Computed values

1. rhombohedral KIn$_3$Cr$_2$O$_8$(OH)$_6$ (R$\bar{3}$m, rhombohedral): r2SCAN optical permittivity ε$_{opt}$ 3.13, ionic part of the relative permittivity 4.32, refractive index n 1.77, birefringence magnitude 0.023, below-bandgap Fresnel reflectance 0.077, electronic polarisability 31.0 Å³ per formula unit
2. Ga4Ge2As4H5BrCl4 (P3m1): r2SCAN+rVV10 total magnetic moment per atom 0.00 μB/atom
3. tetragonal La$_2$MgO$_4$ (001) surface (I4/mmm, tetragonal), O-terminated, with La beneath, from the bulk band edges: r2SCAN VBM depth below vacuum 4.83 eV
4. monoclinic Sc$_3$Co$_6$ZnIn$_2$ (C2/m, monoclinic): BEEF-vdW volume per atom 14.6 Å^3/atom